Computed values

r²SCAN+U predicts that cubic barium nickel tungstate (Fm-3m, #225) (remark: without scattering by spins) has a lattice thermal conductivity along the a axis at 300 K from the Boltzmann transport equation with r2SCAN+U of 6.21 W m⁻¹ K⁻¹, a b-axis κL at 300 K from the phonon BTE with r2SCAN+U of 6.21 W m⁻¹ K⁻¹, a r²SCAN+U Boltzmann transport lattice thermal conductivity κ_lat along [001] at 300 K of 6.21 W m⁻¹ K⁻¹, a phonon thermal conductivity κph in the direction where it is highest, from the Boltzmann equation with r2SCAN+U at 300 K of 6.21 W m⁻¹ K⁻¹ and a r2SCAN+U BTE mean phonon thermal conductivity at 300 K neglecting phonon-isotope scattering of 6.27 W m⁻¹ K⁻¹.